Simulation summary

NiB (Pnma, orthorhombic)
functional: r2SCAN+rVV10
cell volume: 62.99 Å³
number of atoms in the cell: 8